Calculated properties

| crystal | symmetry | theory | E_f [eV per atom] |
|---|---|---|---|
| ScIn3S6 | R3 | r2SCAN+rVV10 | -1.10 |
| PtCu₈ | I4/mmm | DFT (r2SCAN) | -0.07 |